{"compound": "Lu2Mn3NiGa4", "space_group": "C222", "method": "LDA", "remark": "not the ground state", "electronic DOS in a window of about ±0.2 eV centered on the Fermi energy [states/eV per atom]": 0.820, "spin polarization P close to the Fermi level [%]": -27.71, "highest spin moment of any atom [μB]": 2.382}